Computed values

| formula | symmetry | case | functional | remark | formation energy with the Fermi level at midgap [eV] |
|---|---|---|---|---|---|
| triclinic La$_{4}$Zr$_{3}$O$_{12}$ | #1 | Al at the Zr position, 1a site (0.72, 0.41, 0.88), most favorable growth conditions for the defect | r2SCAN with HSE06 band edges | - | 1.16 |
| Y4N2S3 | Pnnm | Er on Y's site, site 4g at 0.21 0.44 0, in the growth that favours it most | r2SCAN with HSE06 band edges | - | 0.17 |
| orthorhombic ordered MgTe$_{0.75}$S$_{0.25}$ | #31 | I at the Te position, 2a site (0, 0.16, 0.61), most favorable growth conditions for the defect | r2SCAN+rVV10 with HSE06 band edges | further charges may be stable | 0.00 |
| half-Heusler ScPtSb | - | Sb vacancy, at the allowed chemical potentials that minimize its formation energy | r2SCAN with HSE06 band edges | further charges may be stable | 3.09 |